Simulation summary

C1 N4 Zr5 (space group I4/m) was studied in MACE-MPA-0 (machine-learned potential), where its unit cell volume (Z = 2) equals 247.4 Å³. CdHgTe2 (space group P-4m2) was studied in Stillinger-Weber (force field), where its cell volume equals 135.4 Å³ and its number of formula units Z equals 1. Within r2SCAN, In1 Mg2 N4 Sb1 (space group Pmn2₁) is found to have a unit cell volume (Z = 2) of 222.7 Å³. the thallium iron selenide TlFeSe₂ (space group I4̄m2) was studied in r2SCAN, where its cell volume equals 205.4 Å³ and its number of formula units Z equals 2. H2 Mg1 O2 Sr2 (space group I4/mmm) was studied in HSE06, where its unit cell volume equals 206.2 Å³ and its number of formula units Z equals 2. intermetallic CoPtPdNi (space group P2/m) was studied in PBEsol, where its unit cell volume (Z = 1) equals 51.54 Å³. Within r2SCAN, the chromium niobium oxide CrNbO₃ (space group R3̄c) is found to have a volume of the unit cell (hexagonal axes, 30 atoms) of 348.4 Å³ and a volume per atom of 11.61 Å³. Within PBEsol, Bi1 Br1 Cl5 Li2 Rb1 (space group P1) is found to have a unit cell volume of 299.3 Å³ and a number of formula units Z of 1. Within PBE, Li4NiF7 (space group F-43m) (remark: doubtful) is found to have a unit cell volume of 571.0 Å³, a number of atoms in the cell of 48 and a volume per atom of 11.90 Å³. intermetallic PdNi₆AgIn₄ (space group Pmm2) was studied in PBE, where its unit cell volume (Z = 1) equals 203.8 Å³. V2Fe4GeSi (space group Pmmm) was studied in r2SCAN, where its cell volume (8 atoms) equals 97.60 Å³. the magnesium zinc oxide Mg₃Zn₄O₇ (space group R3m) was studied in MACE-MPA-0 (machine-learned potential), where its volume of the conventional unit cell (hexagonal axes) equals 517.8 Å³ and its number of formula units Z equals 3. Within r2SCAN, intermetallic MgTiNi₄ (space group F4̄3m) is found to have a unit-cell volume of 296.9 Å³, a number of atoms in the cell of 24 and a volume per atom of 12.37 Å³. Within PBE, B2 H1 Li3 (space group Cmcm) is found to have a volume of the unit cell of 248.9 Å³ and a number of formula units Z of 4. intermetallic AlCu (space group P6̄m2) was studied in EAM (force field), where its unit cell volume (Z = 1) equals 25.70 Å³. irarsite (IrAsS) (space group P2₁3) was studied in r2SCAN, where its unit cell volume (Z = 4) equals 196.2 Å³.